First-principles data

## Zn8S5Se2Te [P3m1], -1.5% biaxial strain in the (0001) plane
DFT-r2SCAN results
a-axis length: 3.863 Å
unit-cell parameter c: 25.90 Å
calculated density: 4.805 g/cm^3
mean nearest-neighbour (NN) spacing: 2.360 Å
min. S–1NN distance: 2.323 Å
longest S bond length in the first coordination shell: 2.355 Å

## Ba2RhAg [R3m]
r2SCAN+rVV10 results
imaginary part of the dielectric constant due to interband transitions at 0.5 eV: 53
imaginary part of the dielectric constant due to interband transitions at 0.75 eV: 34
imaginary part of the dielectric constant due to interband transitions at 1 eV: 19
imaginary part of the dielectric constant due to interband transitions at 1.25 eV: 12
imaginary part of the dielectric constant due to interband transitions at 1.5 eV: 11
imaginary part of the dielectric constant due to interband transitions at 2 eV: 13